When the tungsten gallium silicide W₂GaSi₃ [P4mm] is calculated with r2SCAN, the colour CIELAB (L*) is 72, the colour CIELAB (a*) is -4, the colour CIELAB (b*) is -4 and the colour CIELAB (C*) is 5.

When the Ta-Fe compound Ta₃Fe [P4/mmm] is calculated with r2SCAN, the colour CIELAB (L*) is 80, the colour CIELAB (a*) is 2, the colour CIELAB (b*) is 4 and the colour CIELAB (C*) is 5.

We ran r2SCAN on the Sc-Zr-Rh-Zn compound ScZrRhZn [P4mm] and found that its colour CIELAB (L*) is 78, its colour CIELAB (a*) is -2, its colour CIELAB (b*) is 8 and its colour CIELAB (C*) is 8.

When the yttrium iridium palladium germanide YIrPdGe₂ [I4̄m2] is calculated with r2SCAN, the colour CIELAB (L*) is 76, the colour CIELAB (a*) is -3, the colour CIELAB (b*) is 8 and the colour CIELAB (C*) is 9.

When the Sr-Ir-In-Ga compound SrIrIn₃Ga [Pmma] is calculated with r2SCAN, the colour CIELAB (L*) is 80, the colour CIELAB (a*) is -3, the colour CIELAB (b*) is -2 and the colour CIELAB (C*) is 3.

When the La-Mg-Al compound LaMg₄Al₂ [Cmmm] is calculated with r2SCAN, the colour CIELAB (L*) is 85, the colour CIELAB (a*) is 2, the colour CIELAB (b*) is -2 and the colour CIELAB (C*) is 2.

We ran r2SCAN on the La-Ir-Ga compound La₄IrGa₁₂ [Im3̄m] and found that its colour CIELAB (L*) is 83, its colour CIELAB (a*) is 0.00, its colour CIELAB (b*) is 0.00 and its colour CIELAB (C*) is 1.

When the La-Co-Al compound LaCo₂Al₉ [I4₁/amd] is calculated with r2SCAN, the colour CIELAB (L*) is 81, the colour CIELAB (a*) is 0.00, the colour CIELAB (b*) is 4 and the colour CIELAB (C*) is 4.

When Y3GeS2 [Immm] is calculated with r2SCAN, the colour CIELAB (L*) is 62, the colour CIELAB (a*) is 0.00, the colour CIELAB (b*) is 1 and the colour CIELAB (C*) is 1.

We ran r2SCAN on the palladium copper antimonide Pd₇CuSb₂ [I4/mmm] and found that its colour CIELAB (L*) is 80, its colour CIELAB (a*) is 0.00, its colour CIELAB (b*) is 4 and its colour CIELAB (C*) is 4.

We ran r2SCAN on the Ag-Zn-Ga compound Ag₃ZnGa₆ [P3̄m1] and found that its colour CIELAB (L*) is 93, its colour CIELAB (a*) is 0.00, its colour CIELAB (b*) is 0.00 and its colour CIELAB (C*) is 0.00.

When Zr6Ni20P13 [P-6] is calculated with r2SCAN, the colour CIELAB (L*) is 74, the colour CIELAB (a*) is 3, the colour CIELAB (b*) is 3 and the colour CIELAB (C*) is 4.

When the yttrium bismuth telluride Y₆Bi₅Te [C2/m] is calculated with r2SCAN+rVV10, the colour CIELAB (L*) is 70, the colour CIELAB (a*) is -1, the colour CIELAB (b*) is 1 and the colour CIELAB (C*) is 1.

When the Pt-Cu-Sn compound Pt₃CuSn [C2/c] is calculated with r2SCAN, the colour CIELAB (L*) is 79, the colour CIELAB (a*) is 1, the colour CIELAB (b*) is 7 and the colour CIELAB (C*) is 7.

When the Sm-Cu-In compound SmCuIn [P6̄2m] is calculated with r2SCAN, the colour CIELAB (L*) is 78, the colour CIELAB (a*) is -5, the colour CIELAB (b*) is 5 and the colour CIELAB (C*) is 7.

When the calcium nickel zinc phosphide Ca₂Ni₃ZnP₄ [P4̄m2] is calculated with r2SCAN, the colour CIELAB (L*) is 65, the colour CIELAB (a*) is 9, the colour CIELAB (b*) is 1 and the colour CIELAB (C*) is 9.

When LaAgZn [Pnma] is calculated with r2SCAN, the colour CIELAB (L*) is 84, the colour CIELAB (a*) is 0.00, the colour CIELAB (b*) is 10 and the colour CIELAB (C*) is 10.

When ZrSnSe₃S [Pmn2₁] is calculated with r2SCAN+rVV10, the colour CIELAB (L*) is 62, the colour CIELAB (a*) is 1, the colour CIELAB (b*) is 4 and the colour CIELAB (C*) is 4.

When the Zr-Pt-In compound ZrPt₂In₇ [I4/mmm] is calculated with r2SCAN, the colour CIELAB (L*) is 81, the colour CIELAB (a*) is -3, the colour CIELAB (b*) is 2 and the colour CIELAB (C*) is 4.

We ran r2SCAN on Sc2MgMn [P4/mmm] and found that its colour CIELAB (L*) is 74, its colour CIELAB (a*) is 3, its colour CIELAB (b*) is 2 and its colour CIELAB (C*) is 4.

When the lanthanum bismuth sulfide LaBiS [I4/mmm] is calculated with r2SCAN+rVV10, the colour CIELAB (L*) is 71, the colour CIELAB (a*) is -1, the colour CIELAB (b*) is 12 and the colour CIELAB (C*) is 12.

When the zirconium palladium silicide Zr₂PdSi₂ [C2/m] is calculated with r2SCAN, the colour CIELAB (L*) is 76, the colour CIELAB (a*) is 0.00, the colour CIELAB (b*) is 5 and the colour CIELAB (C*) is 5.

We ran r2SCAN on antiperovskite Sc3InB [Pm-3m] and found that its colour CIELAB (L*) is 74, its colour CIELAB (a*) is -11, its colour CIELAB (b*) is 3 and its colour CIELAB (C*) is 11.

We ran r2SCAN+rVV10 on GeTeSe [Pmm2] and found that its colour CIELAB (L*) is 63, its colour CIELAB (a*) is 0.00, its colour CIELAB (b*) is 0.00 and its colour CIELAB (C*) is 0.00.